crystal & symmetry & system & method & remark & result \\
\hline
Ni₃Mo₂O₈(TeO₃) & No. 12 & (111̄) slab, top layer O, then NiO, O and NiO₂, from the bulk band edges & HSE06 & - & surface electron affinity 3.7 eV \\
Hg₂Mo₂As₃PSe₄ & No. 6 & - & r2SCAN+rVV10 & - & net moment 0.0 μB/atom \\
NdOI & P4/nmm & - & r2SCAN-L & - & density of states within about 0.2 eV of the Fermi level 1.404 states/eV per atom; spin polarisation near the Fermi level 100 %; largest spin moment on one atom 2.822 μB \\
HgZnSeS & Cc & +2.4% uniaxial strain along [010] & r2SCAN & - & volume 24 Å³/atom \\
Li2PuMo2O10 & P-1 & - & r2SCAN+U & - & energy of formation -2.3 eV/atom \\
VSiC₂ & No. 156 & uniaxial strain ∥ [112̄0]: -0.5% & r2SCAN & - & mean transverse strain 0.124 % \\
a-B₀.₉Y₀.₁O₀.₉₁N₀.₃₉/gallium nitride heterojunction & - & - & dielectric-dependent PBE0 & a learned potential made the glass & theoretical insulator gap 7.053 eV \\
melt-quenched amorphous Al₄₀O₆₀ (at.%) & - & gallium atom occupying an aluminum site, site-averaged & HSE06 & this method missed its lab check; a learned potential made the glass; often inside a band & vertical level above valence band (charge -1 to -2) 6.15 eV; vertical level below conduction band (charge -1 to -2) -0.76 eV \\
tetragonal InGaAs₂(001) [zincblende (100)] with a cubic cadmium sulfide (100) overlayer, fit 4 & - & - & r2SCAN+rVV10 with HSE06 band edges & not checked against measurements & valence offset (film less substrate) -1.20 eV; conduction offset (film less substrate) 0.35 eV \\
Sc8Zr2LiZn & I4/mmm & - & MACE-MPA-0 (machine-learned potential) & - & energy of formation 0.0 eV/atom \\
SrAg₄In₆ & No. 187 & - & r2SCAN & - & field gradient Vzz (Sr) -1.65 ×10²¹ V/m²; field gradient's asymmetry (Sr) 0.00; quadrupole coupling size (Sr) 12.2 MHz; highest NQR line (Sr) 2.03 MHz \\
Zr₅Fe₃ & No. 123 & - & r2SCAN & - & magnetisation 0.32 T; spin polarisation at Fermi level -36 % \\
Rh₄Co(110) surface & No. 87 & thickness t = 12.5 Å & HSE06 & doubtful & work function 4.3 eV \\
MgO & No. 166 & - & r2SCAN & - & elastic constant (C11) 354 GPa; elastic constant (C12) 81.0 GPa; elastic constant (C13) 50.3 GPa; elastic constant (C33) 408 GPa; elastic constant (C44) 52.0 GPa; elastic constant (C14) 4.5 GPa \\
Ag₆Cu(112̄0) surface & No. 148 & thickness t = 11.2 Å & HSE06 & doubtful: it includes the strain energy of another functional's geometry & surface energy 1.0 J/m2 \\
Zn₈SSe₄Te₃ & No. 6 & neutral tellurium-site vacancy (site 2 of 3), pure-element reservoirs, 32-atom supercell & LDA & - & defect formation energy 3.1 eV \\